Calculated properties

Compound  Space group  Functional  Remark  Result  expt.
ordered Hf0.5Ti1.5Pd  P4mm  DFT-r2SCAN  -  energy above hull 13 meV/atom; cohesive energy 5.22 eV/atom; states at Fermi level 0.61 per eV per atom; unenhanced Sommerfeld coefficient 4.35 mJ/(mol K²); density 8.83 g/cm³; formation energy with spin-orbit coupling -0.456 eV/atom  -
CuSc2Te2F4  C2/m  PET-MAD, harmonic, at constant volume, on a structure that the potential relaxed and DFT didn't  -  harmonic heat capacity at 298 K by a learned potential 200.7 J/(mol K)  -
MgPdIn5  P4/mmm  DFT-r2SCAN  -  energy above hull 57 meV/atom; cohesive energy 2.75 eV/atom; states at Fermi level 0.39 per eV per atom; unenhanced Sommerfeld coefficient 6.37 mJ/(mol K²); density 7.22 g/cm³  -
ordered AgGaTe1.5Se0.5  C2  r²SCAN+rVV10  -  vibrational entropy (50 K) 35.6 J/(mol K); vibrational entropy (100 K) 78.0 J/(mol K); vibrational entropy (200 K) 137.2 J/(mol K); vibrational entropy (298 K) 174.8 J/(mol K); vibrational entropy (600 K) 243.2 J/(mol K); vibrational entropy (1000 K) 294.0 J/(mol K)  -
Cu5Au5Al2  C2/m  DFT-r2SCAN  -  energy above hull 11 meV/atom; cohesive energy 3.82 eV/atom; states at Fermi level 0.30 per eV per atom; unenhanced Sommerfeld coefficient 8.6 mJ/(mol K²); density 12.92 g/cm³; formation energy with spin-orbit coupling -0.192 eV/atom  -
TaIrSi  P21/m  DFT-r2SCAN  -  energy above hull 47 meV/atom; cohesive energy 7.42 eV/atom; states at Fermi level 0.32 per eV per atom; unenhanced Sommerfeld coefficient 2.22 mJ/(mol K²); density 15.08 g/cm³; formation energy with spin-orbit coupling -0.825 eV/atom  -
Tb5CoSb2  Pnma  r²SCAN+rVV10  -  energy above hull 0.0 meV/atom; states at Fermi level 0.40 per eV per atom; unenhanced Sommerfeld coefficient 7.60 mJ/(mol K²); density 8.74 g/cm³; net moment without 4f moments 0.00 μB per formula unit  -
TaP3  Imm2  DFT-r2SCAN  -  energy above hull 55 meV/atom; cohesive energy 5.04 eV/atom; states at Fermi level 0.09 per eV per atom; unenhanced Sommerfeld coefficient 0.84 mJ/(mol K²); density 7.11 g/cm³; formation energy with spin-orbit coupling -0.506 eV/atom  -
lanthanum tin sulfide La5Sn3S  P6_3/mcm  DFT-r2SCAN  -  energy above hull 0.0 meV/atom; cohesive energy 4.88 eV/atom; states at Fermi level 0.49 per eV per atom; unenhanced Sommerfeld coefficient 10.35 mJ/(mol K²); density 6.33 g/cm³; formation energy with spin-orbit coupling -1.288 eV/atom  -
Nb3Ir  Pm-3n  DFT-PBEsol  -  mean linear thermal expansion coefficient at 300 K 5.420 10⁻⁶/K; mean Grüneisen parameter at 300 K 1.633; heat capacity at constant pressure at 300 K 97.04 J/(mol K); entropy at 298.15 K 132.80 J/(mol K)  -
intermetallic Pt2NiAl3  R3m  PBEsol+DMFT  -  electronic heat capacity coefficient γ 8.490 mJ/(mol K²)  -
LiFe(PO4)(OH)  P-1  r²SCAN+U  -  isochoric heat capacity (50 K) 12.6 J/(mol K); isochoric heat capacity (100 K) 47.7 J/(mol K); isochoric heat capacity (200 K) 105.3 J/(mol K); isochoric heat capacity (298 K) 140.4 J/(mol K); isochoric heat capacity (600 K) 187.2 J/(mol K); isochoric heat capacity (1000 K) 206.1 J/(mol K)  -
cerium cobalt germanide Ce2CoGe  P2_1/m  DFT-r2SCAN  -  energy above hull 40 meV/atom; cohesive energy 4.69 eV/atom; states at Fermi level 1.06 per eV per atom; unenhanced Sommerfeld coefficient 10.00 mJ/(mol K²); density 7.71 g/cm³  -
potassium copper neptunium sulfide KCuNpS3  Cmcm  DFT-r2SCAN  -  vibrational entropy (50 K) 25.2 J/(mol K); vibrational entropy (100 K) 72.0 J/(mol K); vibrational entropy (200 K) 150.0 J/(mol K); vibrational entropy (298 K) 204.0 J/(mol K); vibrational entropy (600 K) 304.8 J/(mol K); vibrational entropy (1000 K) 380.4 J/(mol K)  -
Pd4Cu3As  I4/mmm  DFT-r2SCAN  -  energy above hull 41 meV/atom; cohesive energy 4.06 eV/atom; states at Fermi level 0.35 per eV per atom; unenhanced Sommerfeld coefficient 6.56 mJ/(mol K²); density 10.5 g/cm³  -
ordered GaP0.4As0.4Sb0.2  Imm2  PET-OMAD-S (machine-learned potential)  -  lowest optical phonon at the zone centre (negative if imaginary) 51.25 cm⁻¹; mean linear thermal expansion coefficient at 300 K 4.529 10⁻⁶/K; mean Grüneisen parameter at 300 K 0.530; heat capacity at constant pressure at 300 K 45.98 J/(mol K); entropy at 298.15 K 65.70 J/(mol K)  -
cesium tungsten chloride CsWCl6  C2/c  r²SCAN+U+rVV10  -  vibrational entropy (50 K) 57.6 J/(mol K); vibrational entropy (100 K) 130.4 J/(mol K); vibrational entropy (200 K) 237.6 J/(mol K); vibrational entropy (298 K) 309.6 J/(mol K); vibrational entropy (600 K) 444.8 J/(mol K); vibrational entropy (1000 K) 545.6 J/(mol K)  -
ZrTi2Ga4  I4/mmm  DFT-r2SCAN  -  isochoric heat capacity (50 K) 43.4 J/(mol K); isochoric heat capacity (100 K) 103.6 J/(mol K); isochoric heat capacity (200 K) 149.8 J/(mol K); isochoric heat capacity (298 K) 162.4 J/(mol K); isochoric heat capacity (600 K) 171.5 J/(mol K); isochoric heat capacity (1000 K) 173.6 J/(mol K)  -
hafnium niobium selenide HfNbSe4  P2/m  r²SCAN+rVV10  -  energy above hull 72 meV/atom; cohesive energy 5.25 eV/atom; states at Fermi level 0.39 per eV per atom; unenhanced Sommerfeld coefficient 5.52 mJ/(mol K²); density 6.74 g/cm³; formation energy with spin-orbit coupling -1.204 eV/atom  -
yttrium palladium oxide YPd2O4  I4_1/a  DFT-r2SCAN  -  energy above hull 0.0 meV/atom; cohesive energy 5.19 eV/atom; states at Fermi level 0.34 per eV per atom; unenhanced Sommerfeld coefficient 5.67 mJ/(mol K²); density 7.35 g/cm³  -
intermetallic La8CoRh3  R-3m  DFT-r2SCAN  -  energy above hull 47 meV/atom; cohesive energy 4.82 eV/atom; states at Fermi level 0.88 per eV per atom; unenhanced Sommerfeld coefficient 25.0 mJ/(mol K²); density 6.48 g/cm³  -
praseodymium gold antimonide PrAuSb2  P4/nmm  r²SCAN+rVV10  4f levels left out  energy above hull 31 meV/atom; states at Fermi level 0.29 per eV per atom; unenhanced Sommerfeld coefficient 2.72 mJ/(mol K²); density 9.49 g/cm³; formation energy with spin-orbit coupling -0.810 eV/atom  -
FeRh3Al4  P4/mmm  DFT-r2SCAN  -  energy above hull 13 meV/atom; cohesive energy 5.34 eV/atom; states at Fermi level 0.15 per eV per atom; unenhanced Sommerfeld coefficient 2.80 mJ/(mol K²); density 7.58 g/cm³  -
silver vanadium bromide AgV2Br8  C2/m  r²SCAN+U+rVV10  -  energy above hull 108 meV/atom; states at Fermi level 0.48 per eV per atom; unenhanced Sommerfeld coefficient 12.5 mJ/(mol K²); density 4.13 g/cm³  -
MoIr  P4/mmm  PBEsol+DMFT  -  electronic heat capacity coefficient γ 2.562 mJ/(mol K²)  -
intermetallic Y2MgFe2  P4/mbm  DFT-r2SCAN  -  energy above hull 114 meV/atom; cohesive energy 3.80 eV/atom; states at Fermi level 0.56 per eV per atom; unenhanced Sommerfeld coefficient 6.55 mJ/(mol K²); density 4.76 g/cm³  -
intermetallic TiFe  Pm-3m  r²SCAN, harmonic, at constant volume  -  harmonic heat capacity at 298 K by r2SCAN 44.0 J/(mol K)  heat capacity 46.75 J/(mol K) (298 K)
indium hafnium telluride InHf2Te4  P2/m  r²SCAN+rVV10  -  energy above hull 76 meV/atom; cohesive energy 4.48 eV/atom; states at Fermi level 0.37 per eV per atom; unenhanced Sommerfeld coefficient 6.09 mJ/(mol K²); density 7.32 g/cm³; formation energy with spin-orbit coupling -0.755 eV/atom  -
strontium titanium molybdenum oxide Sr6Ti3MoO14  Pmm2  r²SCAN+U  -  energy above hull 7 meV/atom; states at Fermi level 0.03 per eV per atom; unenhanced Sommerfeld coefficient 1.7 mJ/(mol K²); density 5.21 g/cm³  -
titanium niobium oxide Ti5NbO12  C2/m  DFT-r2SCAN  -  energy above hull 12 meV/atom; cohesive energy 6.78 eV/atom; states at Fermi level 0.37 per eV per atom; unenhanced Sommerfeld coefficient 15.7 mJ/(mol K²); density 4.53 g/cm³  -
intermetallic Ag3Ga  Pmmn  DFT-r2SCAN  -  energy above hull 24 meV/atom; cohesive energy 2.85 eV/atom; states at Fermi level 0.31 per eV per atom; unenhanced Sommerfeld coefficient 2.96 mJ/(mol K²); density 9.66 g/cm³  -
Sr2Rh4NiSn3  P-4m2  PBEsol+DMFT  -  electronic heat capacity coefficient γ 20.34 mJ/(mol K²)  -